With DFT (PBEsol), we obtain for clinopyroxene TiNaSi2O6 a magnetic moment per formula unit of 1.0 μB.